DFT results

Within HSE06+BSE, Ba$_3$Ta$_2$O$_8$ in R$\bar{3}$m is found to have a n at 589 nm including e–h interaction of 1.965.